DFT results

Compound; Symmetry; Functional; Remark; Result
TiV2Co3B3; Amm2; DFT-r2SCAN; -; "unit cell volume 174.4 Å³; number of formula units Z 2; volume per atom 9.690 Å³"
orthorhombic lithium magnesium nitride; -; DFT-r2SCAN; -; "unit cell volume 123.7 Å³; number of atoms in the cell 12"
TiWO5; Pmn21; PET-MAD-S 1.6 (machine-learned potential); -; "unit cell volume 183.2 Å³; number of atoms in the cell 14; volume per atom 13.08 Å³"
Li5VO5; C2/m; DFT-HSE06; -; unit cell volume (Z = 2) 190.3 Å³
Ru10SiGe; C2/m; DFT-HSE06; -; "unit cell volume 321.3 Å³; number of formula units Z 2"
Ti4RuAu; P4/mmm; SevenNet-0 (machine-learned potential); -; unit cell volume (Z = 1) 98.54 Å³
Na2La2SSe3; P3m1; DFT-HSE06; -; "unit cell volume (8 atoms) 227.3 Å³; volume per atom 28.41 Å³"
BaPdP; P63/mmc; DFT-PBEsol; -; "unit cell volume 141.0 Å³; number of atoms in the cell 6"
Cs5P5Se12; P-4; LAK; -; "unit cell volume 1551 Å³; number of formula units Z 2"
Ta2Fe2Ir3Rh; Fmmm; DFT-r2SCAN; -; unit cell volume (32 atoms) 461.0 Å³
GaAl4PAs4; Imm2; DFT-r2SCAN; -; "unit cell volume 446.8 Å³; number of atoms in the cell 20"
Cs4ZnAs2; R-3m; DFT-r2SCAN; -; unit cell volume (hexagonal axes, 21 atoms) 964.5 Å³
Ta2AgPt5; P4/mmm; DFT-PBEsol; -; "unit cell volume 123.8 Å³; number of atoms in the cell 8"
Cu2ZrCl6; R-3; rVV10; -; "unit cell volume (hexagonal axes) 626.6 Å³; number of atoms in the cell 27; volume per atom 23.21 Å³"
Ba4As3; I-43d; SevenNet-0 (machine-learned potential); -; "unit cell volume (28 atoms) 1026 Å³; volume per atom 36.66 Å³"
W; Im-3m; DFT-PBE; -; "unit cell volume 32.32 Å³; number of atoms in the cell 2"
Ni2TlF6; P42/mnm; PBE+U; -; "unit cell volume 249.1 Å³; number of formula units Z 2"
Zr2SiGeTeSe; Pmm2; MACE-MPA-0 (machine-learned potential); doubtful: it relaxed to a cell whose proportions differ from the given one's by over 8%; "unit cell volume 120.7 Å³; number of formula units Z 1"
Ti3Rh; Fm-3m; r²SCAN-L; "not the ground state; doubtful: the cells may be in different spin or electronic states, so their differences needn't come from the stated change"; "unit cell volume 255.8 Å³; number of atoms in the cell 16"
TaTiMo5Pd; Immm; PET-OMat-S (machine-learned potential); -; "unit cell volume 255.6 Å³; number of formula units Z 2"
WAlSi; Fdd2; DFT-r2SCAN; -; unit cell volume (24 atoms) 340.1 Å³
Cs2Se; P63/mmc; PET-OMAD-S (machine-learned potential); -; "unit cell volume 234.6 Å³; number of atoms in the cell 6"
YNi2Al3; P6/mmm; TPSS; -; "unit cell volume 93.97 Å³; number of formula units Z 1; volume per atom 15.66 Å³"
Cs2PbBr6; Fm-3m; r²SCAN+rVV10; -; "unit cell volume 1281 Å³; number of atoms in the cell 36"
Mn2CrTe3; P6322; r²SCAN+rVV10; -; unit cell volume (12 atoms) 285.5 Å³
osmium digermanide; C2/m; DFT (LDA); -; unit cell volume (12 atoms) 182.6 Å³
CaTi2In4; I4/mmm; HSE03; -; "unit cell volume (Z = 2) 311.0 Å³; volume per atom 22.21 Å³"
SiGe; Imm2; DFT-PBE; -; unit cell volume (12 atoms) 265.1 Å³
tantalum phosphide; P-6m2; DFT-PBE; -; "unit cell volume (2 atoms) 31.86 Å³; volume per atom 15.93 Å³"
cubic Laves phase SrRh2; -; DFT-PBEsol; -; "unit cell volume 444.1 Å³; number of formula units Z 8"
InAl2NP2; P3m1; revTPSS; -; unit cell volume (Z = 1) 112.5 Å³
Mg2SbH; R-3m; DFT-r2SCAN; -; "unit cell volume (hexagonal axes, 12 atoms) 313.1 Å³; volume per atom 26.09 Å³"